Within PBEsol+DMFT, Ru6SiZn in P4/mmm is found to have a coefficient of the T-linear term in the electronic heat capacity of 25.976 mJ/(mol K²).
In3La4Zn in P4/mmm was studied in r2SCAN, where its E_hull equals 18 meV atom⁻¹, its cohesive energy Ec equals 3.61 eV atom⁻¹, its DOS at EF equals 0.65 per eV per atom, its bare Sommerfeld coefficient equals 12.24 mJ/(mol K²) and its density equals 6.72 g/cm³.
Within r2SCAN, Y7Fe4C9 in C2/m is found to have an E_hull of 15 meV atom⁻¹, a cohesive energy Ec of 6.17 eV atom⁻¹, a DOS at EF of 0.15 per eV per atom, a bare Sommerfeld coefficient of 6.8 mJ/(mol K²) and a density of 5.31 g/cm³.
As2Mo3P in R32 was studied in PBEsol, where its average linear CTE at 300 K equals 5.878 ×10⁻⁶ K⁻¹, its macroscopic Grüneisen parameter at 300 K equals 1.502, its heat capacity Cp at 300 K equals 136.14 J/(mol K) and its entropy at 298.15 K equals 149.58 J/(mol K).
Within PBEsol+DMFT, Ta3Nb2CrC6 in P3m1 (-1.5% uniaxial strain along [1-100]) is found to have a coefficient of the T-linear term in the electronic heat capacity of 40.25 mJ/(mol K²).
Ge2Zr in Cmcm was studied in a learned potential, quasi-harmonic to first order, at constant pressure, without any electrons' part, on a structure that the potential relaxed and DFT didn't, where its Cp at 300 K (MLIP) equals 71.4 J/(mol K).
AlAsCa2FeO3 in P4/nmm was studied in r2SCAN, where its E_hull equals 0.0 meV atom⁻¹, its cohesive energy Ec equals 5.44 eV atom⁻¹, its DOS at EF equals 0.09 per eV per atom, its bare Sommerfeld coefficient equals 1.76 mJ/(mol K²) and its density equals 4.44 g/cm³.
Within r2SCAN, harmonic, at constant volume, ZrFeAl in Amm2 is found to have a harmonic heat capacity at 298 K by r2SCAN of 68.1 J/(mol K).
CNb in P-6m2 was studied in PBEsol+DMFT, where its coefficient of the T-linear term in the electronic heat capacity equals 4.298 mJ/(mol K²). Experimentally, CNb (Fm-3m) has a Sommerfeld coefficient of 2.84 mJ/(mol K²) (nearly stoichiometric composition).
Within r2SCAN, RbCd(NO2)3 in R3 is found to have a Cv (T = 50 K) of 72 J/(mol K), a Cv (T = 100 K) of 132 J/(mol K), a Cv (T = 200 K) of 176 J/(mol K), a Cv (T = 298 K) of 197 J/(mol K), a Cv (T = 600 K) of 236 J/(mol K) and a Cv (T = 1000 K) of 257 J/(mol K).
Within r2SCAN+rVV10, melt-quenched amorphous As28Se72 (remark: a learned potential made the glass) is found to have a lattice vibrational entropy at 300 K of 5.17 k_B per atom and an energy of zero-point motion of 25.4 meV atom⁻¹.
Within PBEsol+DMFT, NiPtSi in P4/nmm is found to have a coefficient of the T-linear term in the electronic heat capacity of 0.780 mJ/(mol K²).
Within r2SCAN, Au7BiIn2 in Cmmm is found to have an E_hull of 77 meV atom⁻¹, a cohesive energy Ec of 3.15 eV atom⁻¹, a DOS at EF of 0.33 per eV per atom, a bare Sommerfeld coefficient of 7.8 mJ/(mol K²), a density of 13.53 g/cm³ and a heat of formation with spin-orbit effects included of -0.034 eV atom⁻¹.
Within r2SCAN, AlCa2CuO5 in Ima2 is found to have an E_hull of 45 meV atom⁻¹, a cohesive energy Ec of 5.42 eV atom⁻¹, a DOS at EF of 0.03 per eV per atom, a bare Sommerfeld coefficient of 0.72 mJ/(mol K²) and a density of 3.98 g/cm³.
Within r2SCAN, V2Pd9Bi in P4/mmm is found to have an E_hull of 12 meV atom⁻¹, a cohesive energy Ec of 4.30 eV atom⁻¹, a DOS at EF of 0.68 per eV per atom, a bare Sommerfeld coefficient of 19.1 mJ/(mol K²), a density of 11.32 g/cm³ and a heat of formation with spin-orbit effects included of -0.236 eV atom⁻¹.
orthorhombic P2Si in Pnma was studied in r2SCAN+rVV10, where its entropy of lattice vibrations at 50 K equals 4.2 J/(mol K), its entropy of lattice vibrations at 100 K equals 15.6 J/(mol K), its entropy of lattice vibrations at 200 K equals 41.1 J/(mol K), its entropy of lattice vibrations at 298 K equals 63.0 J/(mol K), its entropy of lattice vibrations at 600 K equals 109.5 J/(mol K) and its entropy of lattice vibrations at 1000 K equals 146.4 J/(mol K).